r2SCAN meta-GGA run on Ca4GaSi3 in Pmm2 finished: maximum ρλ over the transport axes = 513 ×10⁻¹⁶ Ω m²